At the r2SCAN+U level, Cs2V4O9 in I-42d shows an energy above hull of 0.0 meV/atom and a density of 4.06 g/cm³.
At the DFT (r2SCAN) level, the Ag2CrO6P(2 0 -1) surface in C2/m (terminated by 2 Ag, with O beneath) shows a filled surface states above valence top of 0.30 eV and a tensile surface stress averaged over directions of -0.4 N/m.
At the r2SCAN+rVV10 level, FrSnS3 in P-1 shows a mean Bader basin volume (Fr) of 42.6 Å³, a mean Bader basin volume (Sn) of 16.7 Å³ and a mean Bader basin volume (S) of 32.1 Å³.
At the PET-OMat-S (machine-learned potential) level, Cd5Ag in I4/mcm shows a formation energy of 0.0 eV per atom.
At the MACE-MPA-0 (machine-learned potential) level, Zr4FeCu3 in Pmmm (remark: without LO-TO splitting) shows a highest zone-center phonon of 180 cm⁻¹.
According to DFT (r2SCAN), the CaAlO4B(1 3 0) surface in Ccc2 (O-terminated, with Ca (out of CaB), B (out of CaB), O and 3 O beneath, from the bulk band edges) has a surface ionization energy of 6.9 eV.
At the r2SCAN + spin-orbit coupling level, SnV2Nb in P4/mmm shows an orbital moments (spins along c, V) of -0.026 μB and an orbital moments (spins along a, V) of -0.027 μB.
At the DFT (r2SCAN) level, BaHfRuAs2 in I-4m2 (on the lattice of BaTaRuAs2) shows a mean distance to the nearest neighbour of 2.763 Å and a mean distance from the Hf site to its 8 nearest neighbours of 2.711 Å.